Simulation summary

crystal  space group  functional  result
DyTaO4  C2/c  r2SCAN meta-GGA  average QTAIM atomic volume of Dy 12.7 Å3; average QTAIM atomic volume of Ta 9.5 Å3; average QTAIM atomic volume of O 12.8 Å3
Cu5Au  Amm2  r2SCAN meta-GGA  ħω_p (intraband, unscreened) 7.85 eV; lowest bare plasma energy over all polarisations 7.28 eV; −ε′/ε″ (633 nm) 0.82; percentage of solar radiation absorbed by an opaque slab 23 %; daylight transmittance of a 10 nm film 31 %; hyperbolic bandwidth 0.00 eV